{"compound": "SnFr2Cl4", "space_group": "I4/mmm", "method": "BLYP+SOC", "lowest ω_opt(Γ) (< 0 if imaginary) [cm⁻¹]": -58.33}
{"compound": "phenanthrene (C14H10)", "system": "at 3 gigapascals", "method": "r2SCAN+rVV10", "calculated minimum direct energy gap [eV]": 2.783}